DFT results

Within rev-vdW-DF2, tetragonal Mg1 Rh2 Ta1 [I4/mmm, No. 139] is found to have a volume of the unit cell of 122.1 Å³, a number of formula units Z of 2 and a volume per atom of 15.26 Å³.

Within r2SCANh, YBiSn2O7 [Imma] is found to have a volume of the unit cell (Z = 4) of 575.1 Å³.